1. Ca2Sb4Sn (space group P-4m2): r2SCAN+rVV10 position of the reflectivity dip 580 nm, reflectance at the dip 36 %
2. IrPdAl2 (space group P4/mmm): r2SCAN position of the reflectivity dip 440 nm, reflectance at the dip 36 %